DFT results

Q: What does the study of a defect (r2SCAN+rVV10, against HSE06's band edges) give for a magnesium interstitial in ordered Cd₀.₈₇₅Zn₀.₁₂₅Te in F-43m?
A: The E_f(defect) at E_F = (E_V + E_C)/2 for the most favorable chemical potentials is 0.87 eV and the energy to form the interstitial from its elemental reservoir at a mid-gap Fermi level is -0.15 eV.

Q: What does the study of a defect (r2SCAN, against HSE06's band edges) give for a hydrogen interstitial in cubic BSb?
A: The E_f(defect) at E_F = (E_V + E_C)/2 for the most favorable chemical potentials is 2.49 eV.